| Compound | Space group | Method | Sizes of the largest moments within atomic spheres (Ag) [μB] | Sizes of the largest moments within atomic spheres (F) [μB] |
|---|---|---|---|---|
| Ag3F4 | No. 166 | hybrid DFT (HSE06) | 0.30 | 0.14 |